Ag₂ScLi₂ (space group C2/m, monoclinic); DFT (PBEsol); volume of the unit cell 167.0 Å³; number of formula units Z 2
N₂O (space group Pnma, orthorhombic); r²SCAN+D3(BJ); unit cell volume 181.3 Å³; number of atoms in the cell 12; volume per atom 15.11 Å³
Al₃Ga₂BN₆ (space group P3m1, trigonal); DFT (PBE); unit cell volume 123.4 Å³; number of atoms in the cell 12; volume per atom 10.28 Å³
S (space group R-3m); BEEF-vdW; unit cell volume (hexagonal axes) 145.5 Å³; number of atoms in the cell 6; volume per atom 24.26 Å³
Fe₄Te₃SeS₄ (space group Cm, monoclinic); DFT (PBEsol); cell volume V (24 atoms) 398.3 Å³
Sb₃Ga₂As₅ (space group R3m, rhombohedral); r2SCAN meta-GGA (remark: doubtful: it relaxed to a cell whose proportions differ from the given one's by over 8%); volume of the conventional unit cell (hexagonal axes) 942.3 Å³; number of formula units Z 3
RbHg2F (space group Cmcm); r²SCAN+rVV10; volume of the unit cell 442.7 Å³; number of atoms in the cell 16
rhombohedral FeBiO₃ (space group R3c, rhombohedral); MACE-MPA-0 (machine-learned potential); cell volume (hexagonal axes, Z = 6) 394.0 Å³
Ir₆CoFe₂ (space group P3̄1m, trigonal); PET-OMat-S (machine-learned potential); conventional cell volume (9 atoms) 122.9 Å³
Co₄Si₃Ge (space group R3, rhombohedral); DFT (PBE); volume of the unit cell (hexagonal axes, 24 atoms) 270.2 Å³
Heusler ScPd2Sn (space group Fm-3m); r²SCAN+SOC; cell volume V (Z = 4) 279.5 Å³; volume per atom 17.47 Å³
2H-SiGe; rSCAN; unit cell volume 85.59 Å³; number of atoms in the cell 4; volume per atom 21.40 Å³